Calculated properties

Compound & Space group & System & Method & Result \\
\hline
Sm3AgSiS7 & P63 & at 600 K & r2SCAN & median speed (heat carriers along the worst direction) 1.8 km/s; median lifetime (heat carriers along the worst direction) 6.6 ps \\
Sr4N2HBr & R-3m & at 300 K & r2SCAN & median speed (heat carriers along the worst direction) 1.7 km/s; median lifetime (heat carriers along the worst direction) 31 ps \\
tetragonal La-1111 & - & T = 600 K & r2SCAN & median speed (heat carriers along the worst direction) 2.0 km/s; median lifetime (heat carriers along the worst direction) 18 ps \\
KIn(SeO3)2 & #62 & T = 300 K & r2SCAN & median speed (heat carriers along the best direction) 2.0 km/s; median lifetime (heat carriers along the best direction) 5.5 ps \\
2H-molybdenum diselenide & - & T = 300 K & r2SCAN+rVV10 & median speed (heat carriers along the best direction) 2.6 km/s; median lifetime (heat carriers along the best direction) 28 ps \\
iron vanadium molybdenum oxide FeVMoO7 & #2 & T = 300 K & r2SCAN+U & median speed (heat carriers) 2.2 km/s \\
AlPoBr & #14 & T = 300 K & r2SCAN+rVV10 & median speed (heat carriers along the worst direction) 0.68 km/s; median lifetime (heat carriers along the worst direction) 13 ps \\
NiAl2Cl8 & C2/c & at 300 K & r2SCAN+U+rVV10 & median speed (heat carriers along the worst direction) 1.1 km/s; median lifetime (heat carriers along the worst direction) 6.1 ps \\